LuAlO3 (P63/mmc) | GGA-PBEsol | cell volume V: 113.3 Å³ | number of atoms in the cell: 10 | volume per atom: 11.33 Å³
TlCa2AcTe4 (P2/m) | r2SCAN+rVV10 | cell volume V (8 atoms): 283.0 Å³ | volume per atom: 35.38 Å³
tetragonal CuGa3Sb2Se2 (P-4m2, #115) | GGA-PBEsol | cell volume V (Z = 1): 199.7 Å³
trigonal FeNb2S4 (P-3m1, #164) | r2SCAN+rVV10 | cell volume V: 117.9 Å³ | number of formula units Z: 1
triclinic TiTeSe2S2 (P-1, #2) | rVV10 | cell volume V: 290.7 Å³ | number of atoms in the cell: 12
hexagonal Co4InP (P-6m2, #187) | SevenNet-0 (machine-learned potential) | cell volume V: 72.76 Å³ | number of atoms in the cell: 6
tetragonal CrPt (P4/mmm, #123) | TM | cell volume V: 26.52 Å³ | number of formula units Z: 1
NbTiC2 (P4/mmm) | r²SCAN | cell volume V: 42.97 Å³ | number of formula units Z: 1
orthorhombic CsBa16O16 (Cmmm, #65) | r2SCAN+rVV10 | cell volume V: 1732 Å³ | number of formula units Z: 2 | volume per atom: 26.24 Å³
orthorhombic ScZrNO2 (Imma, #74) | MACE-MPA-0 (machine-learned potential) | cell volume V: 256.6 Å³ | number of atoms in the cell: 20 | volume per atom: 12.83 Å³
orthorhombic CaLaCu2Ge4 (Amm2, #38) | HISS | cell volume V: 314.0 Å³ | number of formula units Z: 2
KSn30MoSe32 (P1) | r2SCAN+rVV10 | cell volume V: 1736 Å³ | number of atoms in the cell: 64
hexagonal Zr6Ga2P (P-62m, #189) | r2SCAN+D3(BJ) | cell volume V: 177.4 Å³ | number of atoms in the cell: 9
cubic Pb2AlBiO6 (Fm-3m, #225) | r²SCAN | cell volume V (Z = 4): 511.8 Å³
MgZr2Zn (P4mm) | MACE-MPA-0 (machine-learned potential) | cell volume V: 82.41 Å³ | number of atoms in the cell: 4 | volume per atom: 20.60 Å³
trigonal NaLi3C2O6 (P-3m1, #164) | GGA-PBEsol | cell volume V: 129.0 Å³ | number of atoms in the cell: 12